First-principles data

- NbZn2Al (space group P4/mmm): r2SCAN V/N 15.0 Å3/atom